First-principles data

* Ga$_{2}$B$_{3}$N$_{5}$ (Cm): r²SCAN unit cell volume (Z = 2) 157.3 Å³
* Mg2SiO4 (Pbam): r²SCAN unit cell volume 123.1 Å³, number of atoms in the cell 14
* In2Ga4P3Sb3 (P3m1): PBEsol unit cell volume (Z = 1) 311.9 Å³
* LaSi3 (Pm-3m): GAM unit cell volume (Z = 1) 65.20 Å³, volume per atom 16.30 Å³
* Sn4SeSTe2 (Pm, No. 6): PET-MAD-S 1.6 (machine-learned potential) unit cell volume (8 atoms) 244.0 Å³
* Al$_{3}$BP$_{4}$ (Pmm2): GFN1-xTB (tight binding) unit cell volume (Z = 1) 151.8 Å³, volume per atom 18.98 Å³
* In4NAs3 (Pmm2): HSE06 unit cell volume 196.5 Å³, number of atoms in the cell 8
* Ba$_{7}$Ca$_{8}$SnO$_{16}$ (barium calcium tin oxide) (Pmc2$_{1}$): r²SCAN0 unit cell volume 1116 Å³, number of formula units Z 2
* Pb$_{3}$SnSe$_{2}$Te$_{2}$ (P4/mmm): PBEsol unit cell volume 243.9 Å³, number of formula units Z 1
* Ba$_{2}$SeSI$_{2}$ (C2): PBEsol+D3 unit cell volume (Z = 2) 423.5 Å³
* CoP2O6 (P-31m): HSE06 (remark: not the ground state) unit cell volume (9 atoms) 77.80 Å³, volume per atom 8.644 Å³
* intermetallic MnFeAl$_{2}$ (I4/mmm): PBEsol unit cell volume (16 atoms) 192.5 Å³
* La$_{3}$Ge$_{2}$N$_{6}$ (I4/mmm): r²SCAN unit cell volume 308.7 Å³, number of atoms in the cell 22
* Ge$_{2}$Mo$_{3}$C$_{3}$Sn$_{2}$ (P3m1): rev-vdW-DF2 unit cell volume 175.8 Å³, number of formula units Z 1
* ordered Hg$_{0.5}$Zn$_{0.5}$S (R3m): r²SCAN+D3(BJ)-ATM unit cell volume (hexagonal axes, 24 atoms) 536.6 Å³, volume per atom 22.36 Å³
* hexagonal Ni2In (P63/mmc): r²SCAN unit cell volume 81.88 Å³, number of formula units Z 2, volume per atom 13.65 Å³
* intermetallic RhCu$_{5}$ (R32): PET-OMat-S (machine-learned potential) unit cell volume (hexagonal axes) 222.1 Å³, number of formula units Z 3
* intermetallic Ag$_{2}$CuSn (Pmn2$_{1}$): PET-OMAD-S (machine-learned potential) unit cell volume 133.7 Å³, number of formula units Z 2, volume per atom 16.71 Å³
* intermetallic Co$_{3}$Ag$_{4}$Cu (P2/m): EAM (force field) unit cell volume 115.4 Å³, number of atoms in the cell 8, volume per atom 14.42 Å³
* intermetallic Au$_{4}$Ag$_{2}$Cd$_{3}$ (C2/m): r²SCAN unit cell volume (Z = 2) 336.0 Å³
* Fr$_{2}$HgCl$_{2}$F$_{2}$ (I4/mmm): r²SCAN+rVV10 unit cell volume (Z = 2) 392.3 Å³
* HfMoN$_{2}$ (hafnium molybdenum nitride) (P4/nmm): PBE unit cell volume 87.30 Å³, number of atoms in the cell 8
* intermetallic Mo$_{6}$RuCo (Pm$\bar{3}$): PET-OMat-S (machine-learned potential) unit cell volume 119.6 Å³, number of formula units Z 1, volume per atom 14.95 Å³
* intermetallic HfRhPtMg (I$\bar{4}$m2): optB86b-vdW unit cell volume 130.4 Å³, number of formula units Z 2, volume per atom 16.29 Å³
* intermetallic Fe$_{3}$Co$_{4}$Al (R$\bar{3}$m): r²SCAN unit cell volume (hexagonal axes) 274.3 Å³, number of atoms in the cell 24, volume per atom 11.43 Å³
* CsLiSeO$_{4}$ (F$\bar{4}$3m): HSE06 unit cell volume (28 atoms) 544.1 Å³
* titanium(IV) carbonate (Pa$\bar{3}$): r²SCAN+rVV10 unit cell volume 418.3 Å³, number of formula units Z 4
* intermetallic TiAg (P$\bar{3}$m1): r²SCAN unit cell volume (Z = 2) 69.52 Å³, volume per atom 17.38 Å³
* BiScSb$_{2}$S$_{6}$ (R3m): r²SCAN+D3(BJ) unit cell volume (hexagonal axes, 30 atoms) 718.9 Å³, volume per atom 23.96 Å³
* intermetallic Sc$_{2}$AgIn$_{3}$ (Pmm2): r²SCAN unit cell volume 131.1 Å³, number of atoms in the cell 6
* intermetallic Au$_{5}$Cu (P4/mmm): PBEsol unit cell volume (Z = 1) 96.44 Å³, volume per atom 16.07 Å³
* Ga3AlSb4 (R3m): PET-MAD-S 1.6 (machine-learned potential) unit cell volume (hexagonal axes) 697.4 Å³, number of atoms in the cell 24